{"formula": "potassium lithium copper fluoride (KLi2CuF8)", "sg": "No. 2", "xc": "r²SCAN", "effective mass of holes in the [1−11] direction [m_e]": 21}
{"formula": "CaZnPF", "sg": "P4/nmm", "xc": "r²SCAN", "valence-band hole effective mass within the ab plane [m_e]": 0.36}